Within PET-OMAD-S (machine-learned potential), LaPdSb2 in P4/nmm is found to have a volume of the conventional unit cell of 197.5 Å³ and a number of formula units Z of 2. In2GaBP4 in I-42m was studied in r2SCAN+SOC, where its volume of the conventional unit cell (Z = 2) equals 323.5 Å³ and its volume per atom equals 20.22 Å³. Within PBEsol, TiNbO4 in P-421m is found to have a volume of the conventional unit cell of 132.7 Å³ and a number of atoms in the cell of 12. Within r²SCAN, Nd4GeO8 in Pnma is found to have a volume of the conventional unit cell (Z = 4) of 779.0 Å³ and a volume per atom of 14.98 Å³. Within PBE, InBi in P63/mmc is found to have a volume of the conventional unit cell of 127.5 Å³ and a number of formula units Z of 2. Mn2SiTe4 in Pccm was studied in r2SCANh, where its volume of the conventional unit cell (14 atoms) equals 481.6 Å³. Within PBEsol, AgMnAuAsTe4 in I-4 is found to have a volume of the conventional unit cell (Z = 2) of 484.1 Å³. Cd2Zn3Te2Se3 in Cm was studied in N12, where its volume of the conventional unit cell equals 542.2 Å³ and its number of formula units Z equals 2.